Formula	Symmetry	Case	Method	Remark	Defect formation energy at mid-gap [eV]
chalcopyrite copper indium selenide	-	antisite selenium on the indium sublattice, in the growth limit that most favours this defect	r2SCAN with HSE06 band edges	-	1.32
GaF3	R-3c	interstitial Li, in the growth that favours it most	r2SCAN with HSE06 band edges	further charges may be stable	-1.67
In6Se7	P21/m	selenium-site oxygen, 2e (0.16, 0.25, 0.49), under optimal growth conditions for forming this defect	r2SCAN+rVV10 with HSE06 band edges	-	0.96
Mg2HgZnSe4	I-42m	Li on Zn's site, in the growth that favours it most	r2SCAN+rVV10 with HSE06 band edges	further charges may be stable	0.39
baghdadite (Ca3O9Si2Zr)	-	calcium-site holmium, 4e (0.12, 0.17, 0.09), under optimal growth conditions for forming this defect	r2SCAN with HSE06 band edges	further charges may be stable	-0.97
Cs2Te2	Pbam	tellurium-site fluorine, in the growth limit that most favours this defect	r2SCAN+rVV10 with HSE06 band edges	-	1.00
MgCdTe2	P-4m2	Te vacancy, in the growth that favours it most	r2SCAN+rVV10 with HSE06 band edges	further charges may be stable	2.12
digallium tritelluride (Ga2Te3)	Cc	hydrogen interstitial, in the growth limit that most favours this defect	r2SCAN+rVV10 with HSE06 band edges	-	1.52
PtSi3P2	P1	N on P's site, site 1a at 0.94 0.56 0.6, in the growth that favours it most	r2SCAN with HSE06 band edges	-	1.55
Be3Te4Zn	P-43m	beryllium vacancy, in the growth limit that most favours this defect	r2SCAN with HSE06 band edges	-	0.15
potassium beryllium phosphate (KBePO4)	Pna21	hydrogen interstitial, in the growth limit that most favours this defect	r2SCAN with HSE06 band edges	-	2.23
sodium metaphosphate (NaPO3)	P-1	sodium-site calcium, Wyckoff 2i, x = 0.42, y = 0.74, z = 0.7, growth conditions giving the defect its lowest formation energy	r2SCAN with HSE06 band edges	further charges may be stable	0.42
Ag2In2SeS3	C2	Ni on In's site, in the growth that favours it most	r2SCAN+rVV10 with HSE06 band edges	-	0.96
LiSr2(CN2)Br3	Fd-3m	Na on Sr's site, in the growth that favours it most	r2SCAN with HSE06 band edges	further charges may be stable	1.47
ordered Sc0.25Al0.75N	Cm	antisite aluminum on the scandium sublattice, in the growth limit that most favours this defect	r2SCAN with HSE06 band edges	further charges may be stable; Its formation energy is below zero at every Fermi level, so either the crystal takes up this defect in bulk, or a competing phase that would limit it isn't listed	-1.32
δ′-SrSiO3	P21/c	La on Sr's site, site 4e at 0.26 0.59 0.34, in the growth that favours it most	r2SCAN with HSE06 band edges	further charges may be stable	-0.64
GeNb2O6	Cc	germanium-site arsenic, in the growth limit that most favours this defect	r2SCAN with HSE06 band edges	further charges may be stable	0.47
PbSb2O6-type CaSb2O6	P-31m	Li on Ca's site, in the growth that favours it most	r2SCAN with HSE06 band edges	-	1.60
AcFS	P4/nmm	actinium vacancy, in the growth limit that most favours this defect	r2SCAN with HSE06 band edges	further charges may be stable	2.62
Mg2CdSeS2	Cmc21	N on S's site, in the growth that favours it most	r2SCAN+rVV10 with HSE06 band edges	-	2.07
AgTaS3	Cmcm	interstitial H, in the growth that favours it most	r2SCAN with HSE06 band edges	-	1.22
Al3Cl12Dy	P3112	dysprosium-site magnesium, in the growth limit that most favours this defect	r2SCAN+rVV10 with HSE06 band edges	-	0.33
Na3As	P63/mmc	interstitial Na, in the growth that favours it most	r2SCAN with HSE06 band edges	-	-0.13
AlO9V3	C2/c	hydrogen interstitial, in the growth limit that most favours this defect	r2SCAN with HSE06 band edges	-	-0.15
hexagonal Rb3Sb	P63/mmc	Sb vacancy, in the growth that favours it most	r2SCAN+rVV10 with HSE06 band edges	further charges may be stable	0.12
LiO5TeV	P212121	hydrogen interstitial, in the growth limit that most favours this defect	r2SCAN with HSE06 band edges	-	0.32
S2SeZn3	Cc	hydrogen interstitial, in the growth limit that most favours this defect	r2SCAN with HSE06 band edges	-	2.10
half-Heusler NbRuSb	F-43m	antimony vacancy, in the growth limit that most favours this defect	r2SCAN with HSE06 band edges	-	4.54
FO3SeY	P21/m	antisite fluorine on the oxygen sublattice, 2e (0.08, 0.25, 0.48), under optimal growth conditions for forming this defect	r2SCAN with HSE06 band edges	-	1.40
BaAl2O(BO3)2	R32	Si on Al's site, in the growth that favours it most	r2SCAN with HSE06 band edges	-	-0.12
AgBaSb	P63/mmc	antimony interstitial, in the growth limit that most favours this defect	r2SCAN+rVV10 with HSE06 band edges	further charges may be stable	1.40
Li2HfF6	P-31m	S on F's site, in the growth that favours it most	r2SCAN with HSE06 band edges	further charges may be stable	2.96